Computed values

| crystal | space group | theory | net spin moment [μB per atom] |
|---|---|---|---|
| MnCaBr4 | C2/m | r2SCAN+U+rVV10 | 0.00 |
| VCrO5 | P4/n | r2SCAN+U+rVV10 | 0.00 |